Simulation summary

## Sc3TiO2 (P63/mmc), at 6 GPa
PBEsol+DMFT results
γel: 7.764 mJ/(mol K²)

## Ti2TaAl (P4/mmm)
PBEsol+DMFT results
γel: 10.676 mJ/(mol K²)

## LaPd4Ge (Cmmm, No. 65)
r²SCAN results
hull distance: 0.0 meV per atom
cohesive energy Ec: 4.82 eV atom⁻¹
density of states at the Fermi energy: 0.47 per eV per atom
bare electronic specific heat coefficient γ: 6.60 mJ/(mol K²)
density ρ: 9.72 g/cm^3

## VMnGe (P-62m, No. 189)
r²SCAN results
hull distance: 29 meV per atom
cohesive energy Ec: 4.20 eV atom⁻¹
density of states at the Fermi energy: 0.46 per eV per atom
bare electronic specific heat coefficient γ: 3.24 mJ/(mol K²)
density ρ: 6.95 g/cm^3

## CaSnSe3 (R-3)
r2SCAN+rVV10 results
entropy of lattice vibrations at 50 K: 27.0 J/(mol K)
entropy of lattice vibrations at 100 K: 74.5 J/(mol K)
entropy of lattice vibrations at 200 K: 145.5 J/(mol K)
entropy of lattice vibrations at 298 K: 192.5 J/(mol K)
entropy of lattice vibrations at 600 K: 277.5 J/(mol K)
entropy of lattice vibrations at 1000 K: 341.0 J/(mol K)

## Zr4Cr4Si7 (I4/mmm)
r²SCAN results
hull distance: 26 meV per atom
cohesive energy Ec: 5.23 eV atom⁻¹
density of states at the Fermi energy: 0.51 per eV per atom
bare electronic specific heat coefficient γ: 18.0 mJ/(mol K²)
density ρ: 5.57 g/cm^3

## CsCl-type iron monoaluminide (FeAl)
PBEsol+DMFT results
γel: 11.318 mJ/(mol K²)

## LaScAs (P4/nmm)
r2SCAN+rVV10 results
hull distance: 33 meV per atom
cohesive energy Ec: 5.03 eV atom⁻¹
density of states at the Fermi energy: 0.45 per eV per atom
bare electronic specific heat coefficient γ: 3.15 mJ/(mol K²)
density ρ: 5.78 g/cm^3

## LaCu6Al6 (Immm, No. 71)
r²SCAN results
hull distance: 35 meV per atom
cohesive energy Ec: 4.11 eV atom⁻¹
density of states at the Fermi energy: 0.25 per eV per atom
bare electronic specific heat coefficient γ: 7.5 mJ/(mol K²)
density ρ: 5.88 g/cm^3

## Y2CoZnC (P4/mmm, No. 123)
PBEsol+DMFT results
γel: 9.100 mJ/(mol K²)

## Fe14CoNi (Cmmm, No. 65)
r²SCAN results
hull distance: 5 meV per atom
cohesive energy Ec: 4.72 eV atom⁻¹
density of states at the Fermi energy: 0.52 per eV per atom
bare electronic specific heat coefficient γ: 19.5 mJ/(mol K²)
density ρ: 8.05 g/cm^3

## Y4PtTeSe2 (P2/m, No. 10)
r2SCAN+rVV10 results
hull distance: 68 meV per atom
cohesive energy Ec: 5.65 eV atom⁻¹
density of states at the Fermi energy: 0.55 per eV per atom
bare electronic specific heat coefficient γ: 10.48 mJ/(mol K²)
density ρ: 6.82 g/cm^3
formation energy with SOC: -1.716 eV atom⁻¹

## Ag2AuIn (F-43m, No. 216)
r²SCAN results
hull distance: 36 meV per atom
cohesive energy Ec: 3.00 eV atom⁻¹
density of states at the Fermi energy: 0.26 per eV per atom
bare electronic specific heat coefficient γ: 2.44 mJ/(mol K²)
density ρ: 11.91 g/cm^3
formation energy with SOC: -0.113 eV atom⁻¹

## CsAgNpS3 (Cmcm)
r2SCAN+rVV10 results
constant-volume heat capacity at 50 K: 56.4 J/(mol K)
constant-volume heat capacity at 100 K: 98.4 J/(mol K)
constant-volume heat capacity at 200 K: 131.4 J/(mol K)
constant-volume heat capacity at 298 K: 141.0 J/(mol K)
constant-volume heat capacity at 600 K: 147.6 J/(mol K)
constant-volume heat capacity at 1000 K: 148.8 J/(mol K)

## La3RhSn3Ge2 (P-62m, No. 189)
r²SCAN results
hull distance: 77 meV per atom
cohesive energy Ec: 4.67 eV atom⁻¹
density of states at the Fermi energy: 0.74 per eV per atom
bare electronic specific heat coefficient γ: 15.66 mJ/(mol K²)
density ρ: 7.49 g/cm^3
formation energy with SOC: -0.803 eV atom⁻¹

## FeIr3Al4 (I4/mmm, No. 139)
r²SCAN results
hull distance: 7 meV per atom
cohesive energy Ec: 5.91 eV atom⁻¹
density of states at the Fermi energy: 0.17 per eV per atom
bare electronic specific heat coefficient γ: 3.12 mJ/(mol K²)
density ρ: 11.88 g/cm^3
formation energy with SOC: -0.844 eV atom⁻¹